We ran DFT-r2SCAN on FrY(SeO4)2 [P-3] and found that its energy above the hull (EAH) is 0.0 meV atom⁻¹, its mass density is 4.18 g/cc and its formation energy per atom including spin-orbit coupling is -1.691 eV per atom.